DFT results

Formula	Space group	Method	Remark	Result
hexagonal Be2 Np1 Pd3	P6/mmm, hexagonal	PBE	-	cell volume V 90.72 Å³; number of formula units Z 1
VS2	P-6m2	r2SCAN+rVV10	-	cell volume V 57.51 Å³; number of atoms in the cell 3
orthorhombic Al2 Nb1 O8 Ta1	Imm2, orthorhombic	PBEsol	-	cell volume V 247.4 Å³; number of formula units Z 2
triclinic Fe7 O24 Ti9	P1, triclinic	r2SCAN+U+rVV10	-	cell volume V (40 atoms) 421.6 Å³
EuRu4Sb12	Im-3	revPBE+D3	-	cell volume V (34 atoms) 786.1 Å³; volume per atom 23.12 Å³
trigonal La3 S2 Se1	P-3m1, trigonal	r2SCAN+rVV10	-	cell volume V (Z = 1) 157.0 Å³
RbCuZrS3	Cmcm	PBE	-	cell volume V (Z = 4) 557.0 Å³
trigonal Ba1 Bi2 Mn2	P-3m1, trigonal	r²SCAN	-	cell volume V (Z = 1) 161.3 Å³; volume per atom 32.26 Å³
LuO(OH)	Pnma	r²SCAN	-	cell volume V 402.6 Å³; number of formula units Z 8
tetragonal Al5 Pt1	I4/mcm, tetragonal	r²SCAN	-	cell volume V (24 atoms) 403.0 Å³
hexagonal Co1 V1	P6_3/mmc, hexagonal	r²SCAN	doubtful	cell volume V (12 atoms) 140.8 Å³
orthorhombic Ge1 Se2 Sn1	Pmc2_1, orthorhombic	rev-vdW-DF2	-	cell volume V 202.6 Å³; number of formula units Z 2
hexagonal Au1 Ca1 Ge1	P-6m2, hexagonal	PBEsol	-	cell volume V 62.46 Å³; number of atoms in the cell 3; volume per atom 20.82 Å³
trigonal Cr2 Mo1 N6 W2 Zr1	P312, trigonal	MACE-MPA-0 (machine-learned potential)	-	cell volume V 119.3 Å³; number of formula units Z 1
orthorhombic Ba1 Ca1 F6 Sr1	Imm2, orthorhombic	r2SCAN+D3(BJ)-ATM	-	cell volume V 292.7 Å³; number of atoms in the cell 18
InVO4	I41/a	AM05+U	-	cell volume V (Z = 4) 265.8 Å³; volume per atom 11.08 Å³
orthorhombic Ta1 Ti1	Cmmm, orthorhombic	EAM (force field)	-	cell volume V 358.1 Å³; number of atoms in the cell 20
tetragonal In1 Ti2	I4/mmm, tetragonal	r²SCAN	-	cell volume V (6 atoms) 112.6 Å³; volume per atom 18.77 Å³
monoclinic Al1 In2 Sr2	C2/m, monoclinic	r²SCAN	-	cell volume V 617.0 Å³; number of formula units Z 4
trigonal C1 Si3	P3m1, trigonal	LDA	-	cell volume V (4 atoms) 56.59 Å³
tetragonal La2 Mg2 Sn3 Sr1	P4/mmm, tetragonal	r²SCAN	-	cell volume V (Z = 1) 254.8 Å³
monoclinic Co5 Fe1 Mn2 Ni12	Pm, monoclinic	r²SCAN	-	cell volume V (Z = 1) 219.1 Å³; volume per atom 10.95 Å³
monoclinic yttrium niobate (YNbO4)	P2/c, monoclinic	PBEsol	-	cell volume V (Z = 2) 144.3 Å³; volume per atom 12.02 Å³
rhombohedral Cu1 Mn1 Sc4 Se8	R3m, rhombohedral	PET-OMat-S (machine-learned potential)	-	cell volume V (hexagonal axes, 42 atoms) 1011 Å³; volume per atom 24.08 Å³
trigonal Ag2 Ca1 Te2	P-3m1, trigonal	HSE06	-	cell volume V 138.9 Å³; number of formula units Z 1
tetragonal Hg2 Se1 Te1	I-42d, tetragonal	Stillinger-Weber (force field)	-	cell volume V (16 atoms) 493.0 Å³; volume per atom 30.81 Å³
hexagonal Al1 Ba1 Pd2	P6_3/mmc, hexagonal	SCAN	-	cell volume V (Z = 2) 187.9 Å³
Hf2ZrTiO8	P1	PBEsol	-	cell volume V 132.3 Å³; number of formula units Z 1; volume per atom 11.03 Å³
triclinic Ag2 Bi1 Ni6 Sb1 Sn4	P1, triclinic	r²SCAN	-	cell volume V 247.1 Å³; number of formula units Z 1; volume per atom 17.65 Å³
La2O3	P-4m2	r²SCAN	-	cell volume V 93.19 Å³; number of formula units Z 1
cubic Al1 In3 N4	Pm-3m, cubic	r2SCAN+D3(BJ)	-	cell volume V (8 atoms) 93.14 Å³
rhombohedral N3 Nb1 Zr1	R3c, rhombohedral	r²SCAN	-	cell volume V (hexagonal axes) 367.2 Å³; number of formula units Z 6